{"compound": "Y3Ga2SiGe", "space_group": "Cm", "method": "DFT-LDA", "remark": "doubtful: it includes the strain energy of another functional's geometry", "enthalpy of formation [eV/atom]": -0.80}
{"compound": "IrPtB", "space_group": "P21/m, No. 11", "method": "r²SCAN", "electronic density of states at the Fermi level N(EF) [per eV per atom]": 0.35}
{"compound": "TaNb2Te6", "space_group": "Cm", "method": "r²SCAN+rVV10", "C11 [GPa]": 50.4, "C12 [GPa]": 26.5, "C13 [GPa]": 22.4, "C22 [GPa]": 103, "C23 [GPa]": 22.2, "C33 [GPa]": 108}
{"compound": "Sr2PtCuIn4", "space_group": "Amm2", "method": "r²SCAN", "Cu-site Vzz [×10²¹ V/m²]": -1.13, "quadrupole asymmetry parameter for copper": 0.37, "magnitude of CQ(Cu) [MHz]": 6.02, "highest ν_NQR(Cu) [MHz]": 3.08}
{"compound": "CuAgAl2C2O2Cl8", "space_group": "P1, No. 1", "system": "-1.5% uniaxial deformation along [010]", "method": "rVV10", "softest optical mode frequency at q = 0 (negative if unstable) [cm-1]": 27.30}
{"compound": "BaSnF6(01-12)/Ag2O(100) junction", "method": "r²SCAN+rVV10 with HSE06 band edges", "valence band step from Ag2O to BaSnF6 [eV]": -4.76, "conduction band step from Ag2O to BaSnF6 [eV]": 1.96}
{"compound": "RbAgS", "space_group": "Cmcm, No. 63", "method": "r²SCAN+rVV10 shifted to the HSE06 gap", "long-wavelength refractive index": 2.08, "high-frequency dielectric constant": 4.35, "n at 589 nm": 2.18, "birefringence Δn at long wavelengths": 0.229, "refractive-index anisotropy at 589 nm": 0.271, "constringence": 15}
{"compound": "Pd4Pt2Cu3", "space_group": "C2/m", "method": "r²SCAN", "mean imaginary part of the interband dielectric function from 800 to 2500 nm": 49}
{"compound": "CrMn2Pt", "space_group": "P4/mmm, No. 123", "method": "PET-OMat-S (machine-learned potential)", "c44 [GPa]": 135.2, "νH": 0.158}
{"compound": "C14H11KO4", "space_group": "C2/c, No. 15", "method": "r²SCAN+rVV10", "K-site Vzz [×10²¹ V/m²]": 1.15, "quadrupole asymmetry parameter for potassium": 0.41, "magnitude of CQ(K) [MHz]": 1.67, "highest ν_NQR(K) [MHz]": 0.858}
{"compound": "Ba2Rh2Si3Ge3", "space_group": "C2, No. 5", "system": "-0.75% uniaxial deformation along [001]", "method": "PET-OMAD-S (machine-learned potential)", "softest optical mode frequency at q = 0 (negative if unstable) [cm-1]": 81.25}
{"compound": "RbSn2Br5", "space_group": "I4/mcm", "method": "PBE+D3", "enthalpy of formation [eV/atom]": -1.07}
{"compound": "Mo4Fe2C", "space_group": "Fd-3m", "method": "r²SCAN", "mean net atomic charge of Mo from Bader analysis [e]": 0.49, "mean net atomic charge of Fe from Bader analysis [e]": -0.17, "mean net atomic charge of C from Bader analysis [e]": -1.62}
{"compound": "Li2ZrGeTe4", "space_group": "P2/m, No. 10", "method": "r²SCAN+rVV10", "imaginary dielectric function ε2 (interband only) at 3 eV": 11, "imaginary dielectric function ε2 (interband only) at 5 eV": 8.4}
{"compound": "LiAuTe", "space_group": "F-43m, No. 216", "method": "r²SCAN+rVV10", "ρ [g/cc]": 8.36, "energy relative to the most stable decomposition products [meV per atom]": 35, "cohesive energy Ec [eV/atom]": 3.23, "electronic density of states at the Fermi level N(EF) [per eV per atom]": 0.01}
{"compound": "MgVCu4Al2", "space_group": "P4/mmm, No. 123", "method": "r²SCAN", "electronic density of states at the Fermi level N(EF) [per eV per atom]": 0.30}
{"compound": "YMnRu", "space_group": "Imma, No. 74", "method": "r²SCAN + SOC", "magnetocrystalline anisotropy K [MJ/m³]": 2.20, "magnetic anisotropy energy (MAE) [meV per magnetic atom]": 0.74}
{"compound": "CrFe3Pd12", "space_group": "P4/mmm, No. 123", "method": "r²SCAN", "enthalpy of formation [eV/atom]": -0.15}
{"compound": "Hf3TiBi4", "space_group": "Pmmn, No. 59", "method": "r²SCAN+rVV10", "total DOS at the Fermi energy calculated with SOC [per eV per atom]": 0.56}
{"compound": "Sr2Ti4O9F2", "space_group": "C2/m, No. 12", "method": "r²SCAN", "E_hull [meV per atom]": 2, "cohesive energy Ec [eV/atom]": 6.44, "ρ [g/cc]": 4.36}
{"compound": "bixbyite yttrium oxide", "system": "vacancy-Si pair (V_O–Si_Y)", "method": "HSE", "metastable transition level ε(0/+1) measured from the VBM [eV]": 4.64, "metastable transition level ε(0/+1) measured down from the CBM [eV]": 1.01, "metastable transition level ε(-1/0) measured from the VBM [eV]": 4.43, "metastable transition level ε(-1/0) measured down from the CBM [eV]": 1.23, "metastable transition level ε(-2/-1) measured from the VBM [eV]": 5.24, "metastable transition level ε(-2/-1) measured down from the CBM [eV]": 0.42}
{"compound": "HgBe5I12", "space_group": "I222, No. 23", "method": "a fit to the RPA's screening (on r²SCAN's bands)", "inverse screening length [Å⁻¹]": 1.12}
{"compound": "La3Mg4Sb5O21", "space_group": "P1", "system": "(111) surface", "method": "r²SCAN", "surface energy γ [J m-2]": 1.43}
{"compound": "Ag3In2(PO4)3", "space_group": "C2/c", "method": "HSE", "calculated Eg (direct) [eV]": 3.04, "calculated band gap with SOC [eV]": 2.95}